First-principles data

Na₄LiIO₆ (C2/m, no. 12) | HSE | computed minimum direct band gap 4.41 eV | computed Eg^SOC 4.15 eV | computed smallest same-k valence-to-conduction gap with SOC 4.42 eV
ScGe₂TaO₈ (I4̄m2, no. 119) | HSE | computed minimum direct band gap 5.97 eV | computed Eg^SOC 5.56 eV | computed smallest same-k valence-to-conduction gap with SOC 5.86 eV